GaTaO<sub>4</sub> (gallium tantalum oxide) (Pnc2, orthorhombic), at 300 K by r²SCAN → cutoff frequency for 50% of the phonon heat transport in 100 nm grains 91 cm⁻¹, cutoff frequency for 90% of the phonon heat transport in 100 nm grains 327 cm⁻¹
KPrO<sub>2</sub> (potassium praseodymium oxide) (R-3m, rhombohedral), at 300 K by r²SCAN → cutoff frequency for 50% of the phonon heat transport in 100 nm grains 97 cm⁻¹, cutoff frequency for 90% of the phonon heat transport in 100 nm grains 227 cm⁻¹
CsYbCoS<sub>3</sub> (cesium ytterbium cobalt sulfide) (Cmcm, orthorhombic), at 300 K by r2SCAN+rVV10 → cutoff frequency for 50% of the phonon heat transport in 100 nm grains 57 cm⁻¹, cutoff frequency for 90% of the phonon heat transport in 100 nm grains 113 cm⁻¹
Mg<sub>5</sub>SeS<sub>4</sub> (I4/mmm, tetragonal), at 600 K by r²SCAN → cutoff frequency for 50% of the phonon heat transport in 100 nm grains 109 cm⁻¹, cutoff frequency for 90% of the phonon heat transport in 100 nm grains 234 cm⁻¹
CuGaGeTe4 (I-4), at 600 K by r2SCAN+rVV10 → cutoff frequency for 50% of the phonon heat transport in 100 nm grains 40 cm⁻¹, cutoff frequency for 90% of the phonon heat transport in 100 nm grains 72 cm⁻¹
BaLa<sub>2</sub>Se<sub>4</sub> (barium lanthanum selenide) (Pnma, orthorhombic), at 300 K by r2SCAN+rVV10 → cutoff frequency for 50% of the phonon heat transport in 100 nm grains 49 cm⁻¹, cutoff frequency for 90% of the phonon heat transport in 100 nm grains 108 cm⁻¹
Mg2SnSiP4 (I-4), at 600 K by r²SCAN → cutoff frequency for 50% of the phonon heat transport in 100 nm grains 70 cm⁻¹, cutoff frequency for 90% of the phonon heat transport in 100 nm grains 202 cm⁻¹
NiGeSe<sub>3</sub> (C2/m, monoclinic), at 600 K by r2SCAN+rVV10 → cutoff frequency for 50% of the phonon heat transport in 100 nm grains 66 cm⁻¹, cutoff frequency for 90% of the phonon heat transport in 100 nm grains 124 cm⁻¹
double perovskite Ca<sub>2</sub>ScNbO<sub>6</sub>, at 600 K by r²SCAN → cutoff frequency for 50% of the phonon heat transport in 100 nm grains 95 cm⁻¹, cutoff frequency for 90% of the phonon heat transport in 100 nm grains 305 cm⁻¹
ZnGaAlS4 (I-4), at 600 K by r²SCAN → cutoff frequency for 50% of the phonon heat transport in 100 nm grains 60 cm⁻¹, cutoff frequency for 90% of the phonon heat transport in 100 nm grains 101 cm⁻¹
NaLiNb<sub>2</sub>O<sub>4</sub> (sodium lithium niobium oxide) (P-3m1, trigonal), at 600 K by r²SCAN → cutoff frequency for 50% of the phonon heat transport in 100 nm grains 176 cm⁻¹, cutoff frequency for 90% of the phonon heat transport in 100 nm grains 311 cm⁻¹
tolbachite (CuCl<sub>2</sub>) (C2/m, monoclinic), at 300 K by r2SCAN+rVV10 → cutoff frequency for 50% of the phonon heat transport in 100 nm grains 78 cm⁻¹, cutoff frequency for 90% of the phonon heat transport in 100 nm grains 153 cm⁻¹